Calculated properties

Nb$_{2}$WC$_{3}$ (P$\bar{6}$2m, No. 189) was studied in r²SCAN, where its atomic volume equals 11.2 Å³ per atom.